According to r²SCAN, Yb2SiO4(CO3) (P-1, #2) has a magnetization M of 0.00 μB/atom.
At the HSE12s level, CoMo (Pm-3m, #221) (remark: not the ground state) shows a magnetization M of 1.22 μB/atom.
According to PBEsol+U, Fr2MoOI5 (I4mm, #107) (-4.5% [110] uniaxial strain, lateral dimensions fixed) (remark: not the ground state) has a magnetization M of 0.11 μB/atom.
At the r²SCAN level, Hf3V8In (R3m) shows a magnetization M of 0.09 μB/atom.
According to r²SCAN, Ti3NbZn2 (P4/mmm, #123) has a magnetization M of 0.00 μB/atom.
According to r²SCAN, Co5NiPt2 (Pbam, #55) has a magnetization M of 1.41 μB/atom.
According to HSE, MnTiNbAu (P4mm, #99) has a magnetization M of 0.72 μB/atom.
According to r2SCAN+rVV10, C3H6MnN4O4 (Pca21) has a magnetization M of 0.00 μB/atom.
According to r²SCAN, Ta7Si5As6Se (P-4m2) has a magnetization M of 0.00 μB/atom.
According to r²SCAN, Ti3NbGa (P2_1/m, #11) has a magnetization M of 0.34 μB/atom.
At the HSE06+D3 level, TlGa15S16 (P3m1, #156) shows a magnetization M of 0.00 μB/atom.
At the r²SCAN level, Mn2Pd6Cu (P4_2/mnm, #136) shows a magnetization M of 0.00 μB/atom.
According to r²SCAN, Y6MoO12 (R-3) has a magnetization M of 0.00 μB/atom.
At the r2SCANh level, Ca7MgSi8Te8O48 (P312) shows a magnetization M of 0.00 μB/atom.
At the r2SCAN+rVV10 level, K2SeO4 (P2_1/c, #14) shows a magnetization M of 0.00 μB/atom.
At the r²SCAN level, Pr2ZnNiO6 (P2_1/c, #14) (remark: 4f moments left out) shows a magnetization M of 0.00 μB/atom.